Computed values

formula; symmetry; theory; wavelength (dip in reflectance) [nm]; reflectance (dip in reflectance) [%]
CaLaPdGa; F-43m, No. 216; r²SCAN; 660; 42
FeCo2Ir; Fm-3m, No. 225; r²SCAN; 440; 54
HfNiRh2; P4/mmm, No. 123; r²SCAN; 650; 44
CaSc(BO3)2; R-3; r²SCAN; 500; 2
Y2NiSn6; Cmmm; r²SCAN; 480; 53
CuSn; Pnma, No. 62; r²SCAN; 670; 72
Sc4BBr5; C2/m, No. 12; r²SCAN; 470; 17
CaSc2Ga4; Immm, No. 71; r²SCAN; 410; 39